Calculated properties

Within optB86b-vdW, monoclinic Mo2 S1 Se2 Te3 W1 in Cm, monoclinic is found to have a mixing enthalpy with respect to Cm WMo₂SSe₅ and Cm WMo₂STe₅ of 7.175 meV per atom.